DFT results

r2SCAN run on HfNiBC [P4/nmm, #129] finished: C11 = 380 GPa, C12 = 192 GPa, C13 = 137 GPa, C33 = 441 GPa, C44 = 99.3 GPa, C66 = 195 GPa
r2SCAN run on GdCuO3 [Pnma, #62], 600 K finished: frequency ω at which the normalized cumulative κ_L of 100 nm grains reaches 50% = 77 cm-1, frequency ω at which the normalized cumulative κ_L of 100 nm grains reaches 90% = 258 cm-1